## Al2CO5 (Pbam, orthorhombic)
r2SCAN+rVV10 results
cell volume V: 290.9 Å³
number of formula units Z: 4

## (SBrF2)(AsF6) (P21)
r2SCAN+D4 results
cell volume V (Z = 2): 357.9 Å³

## Hf2Ge (I4/mcm)
DFT (r2SCAN) results
unit cell volume: 229.1 Å³
number of formula units Z: 4

## Cd3Se2Te (Imm2, orthorhombic)
DFT (LDA) results
conventional cell volume (12 atoms): 353.1 Å³

## ordered ScRhTe0.25S0.75 (P-43m, cubic)
DFT-PBEsol results
cell volume (12 atoms): 211.8 Å³

## Ba3Ga3N5 (C2/c, monoclinic)
hybrid DFT (HSE06) results
unit cell volume (88 atoms): 1525 Å³

## In2Ni9W (P4/mmm, tetragonal)
DFT (r2SCAN) results
unit cell volume (12 atoms): 146.9 Å³

## HfO2 (P42/nmc)
DFT-PBEsol results
unit cell volume: 65.73 Å³
number of atoms in the cell: 6

## Nb2CN (Cmc21)
DFT (LDA) results
unit-cell volume (16 atoms): 173.5 Å³

## monoclinic Cu2S3Si (Cc, monoclinic)
MACE-MPA-0 (machine-learned potential) results
volume of the unit cell: 426.4 Å³
number of formula units Z: 4

## NaAgMgI4 (Imma)
r2SCAN+rVV10 results
unit cell volume: 957.9 Å³
number of atoms in the cell: 28
volume per atom: 34.21 Å³

## H4PdRb2 (I4/mmm, tetragonal)
DFT (r2SCAN) results
volume of the conventional unit cell: 298.0 Å³
number of formula units Z: 2
volume per atom: 21.28 Å³